Simulation summary

compound, symmetry, system, method, result
calcium niobium oxide (CaNb₂O₄), Pbcm, "nitrogen atom occupying an oxygen lattice site, 8e (0.01, 0.14, 0.5), under optimal growth conditions for forming this defect", r²SCAN with HSE06 band edges, formation energy with Fermi level in mid gap 0.14 eV
Ti₂MnGa₂ intermetallic, P4/mbm, -, r2SCAN meta-GGA, "electrons per atom (filled shells, Ga 4p) 2.6; band centre from the Fermi level (filled shells, Ga 4p) -2.76 eV"
Ba2Pt6ZnSn, C2/m, -, r2SCAN meta-GGA, colour CIELAB (L*) 77; colour CIELAB (a*) -1; colour CIELAB (b*) 0.00; colour CIELAB (C*) 1
La₄IrPt₂ intermetallic, C2/m, -, r2SCAN meta-GGA, width of hyperbolic range 0.00 eV; mean interband ε2 from 800 to 2500 nm 30